Calculations on HfTaO3N in P21, No. 4 with r²SCAN yield a mean onsite force constant of the hafnium atoms of 376 N/m, a mean onsite force constant of the tantalum atoms of 469 N/m, a mean onsite force constant of the oxygen atoms of 243 N/m and a mean onsite force constant of the nitrogen atoms of 296 N/m.